DFT-r2SCAN gives Mg3N2 in R-3m a total magnetic moment of 0.00 μB/formula unit. r2SCAN+rVV10 predicts that RaLiN in P213 has a total magnetic moment of 0.00 μB/formula unit. r2SCAN+rVV10 gives A15 IrTi3 in Pm-3n a total magnetic moment of 0.34 μB/formula unit. DFT-r2SCAN predicts that Co7Fe in Im-3m has a total magnetic moment of 16.30 μB/formula unit. r2SCAN+rVV10 gives In5Pd3RbCs2 in P-3m1 a total magnetic moment of 0.00 μB/formula unit. r2SCAN+rVV10 predicts that K2SbH in I4mm has a total magnetic moment of 0.00 μB/formula unit. DFT-HSE06 predicts that NbNaN2 in R-3m has a total magnetic moment of 0.00 μB/formula unit. DFT-PBEsol gives PtNi2Zn in I-4m2 a total magnetic moment of 1.02 μB/formula unit. HSE06+D3 gives NaCl-type UN a total magnetic moment of 0.2 μB/formula unit. DFT-r2SCAN gives MoMn2FeAs2 in P-4m2 a total magnetic moment of 0.00 μB/formula unit. DFT-r2SCAN gives Cu2GeTeS2 in Cmc21 a total magnetic moment of 0.00 μB/formula unit. DFT-r2SCAN predicts that Rh6MgSi4 in P-6m2 has a total magnetic moment of 0.00 μB/formula unit. DFT-HSE06 gives Ga2AuMn in Pmma (remark: another spin order may be lower) a total magnetic moment of 3.39 μB/formula unit. DFT-PBE gives Li2CrO4 in I-42d a total magnetic moment of 0.00 μB/formula unit. r2SCAN+rVV10 gives IrMg2Lu2 in I4/mmm (remark: the magnetic order is undecided) a total magnetic moment of 0.3 μB/formula unit. DFT-r2SCAN gives MnVC2 in Amm2 (remark: doubtful; another spin order may be lower) a total magnetic moment of 1.63 μB/formula unit.